{"formula": "InCoLa2O6", "sg": "P21/c, monoclinic", "case": "at 300 kelvin", "xc": "r2SCAN+U", "lattice thermal conductivity within one 100 nm grain (a) [W/(m K)]": 3.0, "lattice thermal conductivity within one 100 nm grain (b) [W/(m K)]": 2.7, "lattice thermal conductivity within one 100 nm grain (c) [W/(m K)]": 3.0}
{"formula": "Rb2MoO2S2", "sg": "C2/c", "case": "at 300 K", "xc": "r2SCAN+rVV10", "lattice thermal conductivity within one 100 nm grain (a) [W/(m K)]": 0.85, "lattice thermal conductivity within one 100 nm grain (b) [W/(m K)]": 0.83, "lattice thermal conductivity within one 100 nm grain (c) [W/(m K)]": 0.74}
{"formula": "W2La2O9", "sg": "P-1, triclinic", "case": "at 600 kelvin", "xc": "DFT (r2SCAN)", "lattice thermal conductivity within one 100 nm grain (a) [W/(m K)]": 1.3, "lattice thermal conductivity within one 100 nm grain (b) [W/(m K)]": 1.1, "lattice thermal conductivity within one 100 nm grain (c) [W/(m K)]": 1.2}
{"formula": "ScYN2", "sg": "R-3m, rhombohedral", "case": "at 300 kelvin", "xc": "DFT (r2SCAN)", "lattice thermal conductivity within one 100 nm grain (a) [W/(m K)]": 11, "lattice thermal conductivity within one 100 nm grain (b) [W/(m K)]": 11, "lattice thermal conductivity within one 100 nm grain (c) [W/(m K)]": 8.7}
{"formula": "MgSiB2O6", "sg": "R-3, rhombohedral", "case": "at 600 kelvin", "xc": "DFT (r2SCAN)", "lattice thermal conductivity within one 100 nm grain (a) [W/(m K)]": 11, "lattice thermal conductivity within one 100 nm grain (b) [W/(m K)]": 11, "lattice thermal conductivity within one 100 nm grain (c) [W/(m K)]": 5.8}
{"formula": "NbS4", "sg": "C2/c, monoclinic", "case": "at 600 kelvin", "xc": "r2SCAN+rVV10", "lattice thermal conductivity within one 100 nm grain (a) [W/(m K)]": 4.4, "lattice thermal conductivity within one 100 nm grain (b) [W/(m K)]": 0.46, "lattice thermal conductivity within one 100 nm grain (c) [W/(m K)]": 0.55}
{"formula": "InFeBa2O5", "sg": "Cmc21, orthorhombic", "case": "at 300 kelvin", "xc": "r2SCAN+U", "lattice thermal conductivity within one 100 nm grain (a) [W/(m K)]": 3.0, "lattice thermal conductivity within one 100 nm grain (b) [W/(m K)]": 1.1, "lattice thermal conductivity within one 100 nm grain (c) [W/(m K)]": 1.4}
{"formula": "WNa2Te4O12", "sg": "C2/c, monoclinic", "case": "at 300 kelvin", "xc": "DFT (r2SCAN)", "lattice thermal conductivity within one 100 nm grain (a) [W/(m K)]": 1.3, "lattice thermal conductivity within one 100 nm grain (b) [W/(m K)]": 0.96, "lattice thermal conductivity within one 100 nm grain (c) [W/(m K)]": 1.1}
{"formula": "Ca4YO(BO3)3", "sg": "Cm", "case": "at 300 K", "xc": "DFT (r2SCAN)", "lattice thermal conductivity within one 100 nm grain (b) [W/(m K)]": 1.4}
{"formula": "olivine NiPO4", "case": "at 600 kelvin", "xc": "r2SCAN+U", "lattice thermal conductivity within one 100 nm grain (a) [W/(m K)]": 2.7, "lattice thermal conductivity within one 100 nm grain (b) [W/(m K)]": 3.0, "lattice thermal conductivity within one 100 nm grain (c) [W/(m K)]": 2.9}
{"formula": "Li3AlSiO5", "sg": "Pna21", "case": "at 300 K", "xc": "DFT (r2SCAN)", "lattice thermal conductivity within one 100 nm grain (a) [W/(m K)]": 8.1, "lattice thermal conductivity within one 100 nm grain (b) [W/(m K)]": 5.9, "lattice thermal conductivity within one 100 nm grain (c) [W/(m K)]": 11}
{"formula": "BaMg2As2O8", "sg": "R-3, rhombohedral", "case": "at 600 kelvin", "xc": "DFT (r2SCAN)", "lattice thermal conductivity within one 100 nm grain (a) [W/(m K)]": 2.1, "lattice thermal conductivity within one 100 nm grain (b) [W/(m K)]": 2.1, "lattice thermal conductivity within one 100 nm grain (c) [W/(m K)]": 0.92}
{"formula": "CoCaSrF7", "sg": "Pnma, orthorhombic", "case": "at 300 kelvin", "xc": "r2SCAN+U", "lattice thermal conductivity within one 100 nm grain (a) [W/(m K)]": 1.1, "lattice thermal conductivity within one 100 nm grain (b) [W/(m K)]": 1.0, "lattice thermal conductivity within one 100 nm grain (c) [W/(m K)]": 1.3}
{"formula": "ZnMg3O4", "sg": "Cmmm, orthorhombic", "case": "at 300 kelvin", "xc": "DFT (r2SCAN)", "lattice thermal conductivity within one 100 nm grain (a) [W/(m K)]": 10, "lattice thermal conductivity within one 100 nm grain (b) [W/(m K)]": 8.9, "lattice thermal conductivity within one 100 nm grain (c) [W/(m K)]": 13}
{"formula": "Sr3BaSi2", "sg": "Pmc21, orthorhombic", "case": "at 300 kelvin", "xc": "DFT (r2SCAN)", "lattice thermal conductivity within one 100 nm grain (a) [W/(m K)]": 0.93, "lattice thermal conductivity within one 100 nm grain (b) [W/(m K)]": 0.80, "lattice thermal conductivity within one 100 nm grain (c) [W/(m K)]": 0.80}
{"formula": "Gd2Cl3", "sg": "C2/m", "case": "at 300 K", "xc": "r2SCAN+rVV10", "lattice thermal conductivity within one 100 nm grain (a) [W/(m K)]": 1.4, "lattice thermal conductivity within one 100 nm grain (b) [W/(m K)]": 3.9, "lattice thermal conductivity within one 100 nm grain (c) [W/(m K)]": 1.3}
{"formula": "RhPtAgO4", "sg": "Imma, orthorhombic", "case": "at 600 kelvin", "xc": "DFT (r2SCAN)", "lattice thermal conductivity within one 100 nm grain (a) [W/(m K)]": 2.9, "lattice thermal conductivity within one 100 nm grain (b) [W/(m K)]": 3.0, "lattice thermal conductivity within one 100 nm grain (c) [W/(m K)]": 2.5}
{"formula": "GaSc3O6", "sg": "R-3, rhombohedral", "case": "at 600 kelvin", "xc": "DFT (r2SCAN)", "lattice thermal conductivity within one 100 nm grain (a) [W/(m K)]": 5.0, "lattice thermal conductivity within one 100 nm grain (b) [W/(m K)]": 5.0, "lattice thermal conductivity within one 100 nm grain (c) [W/(m K)]": 4.4}
{"formula": "Ga2SbP", "sg": "P-4m2, tetragonal", "case": "at 300 kelvin", "xc": "r2SCAN+rVV10", "lattice thermal conductivity within one 100 nm grain (a) [W/(m K)]": 11, "lattice thermal conductivity within one 100 nm grain (b) [W/(m K)]": 11, "lattice thermal conductivity within one 100 nm grain (c) [W/(m K)]": 8.2}
{"formula": "BeCdGe2P4", "sg": "I-4", "case": "at 300 K", "xc": "DFT (r2SCAN)", "lattice thermal conductivity within one 100 nm grain (a) [W/(m K)]": 6.7, "lattice thermal conductivity within one 100 nm grain (b) [W/(m K)]": 6.7, "lattice thermal conductivity within one 100 nm grain (c) [W/(m K)]": 4.7}
{"formula": "PbO2", "sg": "Pnma", "case": "at 600 K", "xc": "DFT (r2SCAN)", "lattice thermal conductivity within one 100 nm grain (a) [W/(m K)]": 1.9, "lattice thermal conductivity within one 100 nm grain (b) [W/(m K)]": 2.9, "lattice thermal conductivity within one 100 nm grain (c) [W/(m K)]": 2.5}
{"formula": "CdGe2O5", "sg": "P-1, triclinic", "case": "at 300 kelvin", "xc": "DFT (r2SCAN)", "lattice thermal conductivity within one 100 nm grain (a) [W/(m K)]": 3.1, "lattice thermal conductivity within one 100 nm grain (b) [W/(m K)]": 2.8, "lattice thermal conductivity within one 100 nm grain (c) [W/(m K)]": 2.9}
{"formula": "ZrMgO3", "sg": "R-3, rhombohedral", "case": "at 300 kelvin", "xc": "DFT (r2SCAN)", "lattice thermal conductivity within one 100 nm grain (a) [W/(m K)]": 5.3, "lattice thermal conductivity within one 100 nm grain (b) [W/(m K)]": 5.3, "lattice thermal conductivity within one 100 nm grain (c) [W/(m K)]": 4.9}
{"formula": "AgBS2", "sg": "I-42d, tetragonal", "case": "at 300 kelvin", "xc": "DFT (r2SCAN)", "lattice thermal conductivity within one 100 nm grain (a) [W/(m K)]": 2.4, "lattice thermal conductivity within one 100 nm grain (b) [W/(m K)]": 2.4, "lattice thermal conductivity within one 100 nm grain (c) [W/(m K)]": 2.1}
{"formula": "K2GeAs2", "sg": "Ibam", "case": "at 300 K", "xc": "r2SCAN+rVV10", "lattice thermal conductivity within one 100 nm grain (a) [W/(m K)]": 0.83, "lattice thermal conductivity within one 100 nm grain (b) [W/(m K)]": 0.66, "lattice thermal conductivity within one 100 nm grain (c) [W/(m K)]": 2.0}
{"formula": "BaAl2O4", "sg": "Ama2", "case": "at 300 K", "xc": "DFT (r2SCAN)", "lattice thermal conductivity within one 100 nm grain (b) [W/(m K)]": 1.5}
{"formula": "Ir5Sn7", "sg": "I4mm", "case": "at 600 K", "xc": "DFT (r2SCAN)", "remark": "metallic, and in good metals electrons carry most of the heat; by r2SCAN, their part is 12 W/(m K) at 300 K; the lattice part leaves out scattering by electrons, so may be too high", "lattice thermal conductivity within one 100 nm grain (a) [W/(m K)]": 1.2, "lattice thermal conductivity within one 100 nm grain (b) [W/(m K)]": 1.2, "lattice thermal conductivity within one 100 nm grain (c) [W/(m K)]": 1.0}
{"formula": "In2ZnTeSe3", "sg": "P1, triclinic", "case": "at 300 kelvin", "xc": "r2SCAN+rVV10", "lattice thermal conductivity within one 100 nm grain (a) [W/(m K)]": 2.5, "lattice thermal conductivity within one 100 nm grain (b) [W/(m K)]": 2.6, "lattice thermal conductivity within one 100 nm grain (c) [W/(m K)]": 2.9}
{"formula": "BaSr2CaSe4", "sg": "P2/m", "case": "at 300 K", "xc": "r2SCAN+rVV10", "lattice thermal conductivity within one 100 nm grain (a) [W/(m K)]": 3.0, "lattice thermal conductivity within one 100 nm grain (b) [W/(m K)]": 3.5, "lattice thermal conductivity within one 100 nm grain (c) [W/(m K)]": 3.0}
{"formula": "PrSF", "sg": "P4/nmm, tetragonal", "case": "at 300 kelvin", "xc": "DFT (r2SCAN)", "lattice thermal conductivity within one 100 nm grain (a) [W/(m K)]": 4.1, "lattice thermal conductivity within one 100 nm grain (b) [W/(m K)]": 4.1, "lattice thermal conductivity within one 100 nm grain (c) [W/(m K)]": 3.5}
{"formula": "InSeS", "sg": "P21/c, monoclinic", "case": "at 300 kelvin", "xc": "r2SCAN+rVV10", "lattice thermal conductivity within one 100 nm grain (a) [W/(m K)]": 1.7, "lattice thermal conductivity within one 100 nm grain (b) [W/(m K)]": 1.0, "lattice thermal conductivity within one 100 nm grain (c) [W/(m K)]": 1.6}
{"formula": "MnGeTeO6", "sg": "P-31c, trigonal", "case": "at 300 kelvin", "xc": "r2SCAN+U", "lattice thermal conductivity within one 100 nm grain (a) [W/(m K)]": 8.2, "lattice thermal conductivity within one 100 nm grain (b) [W/(m K)]": 8.2, "lattice thermal conductivity within one 100 nm grain (c) [W/(m K)]": 3.6}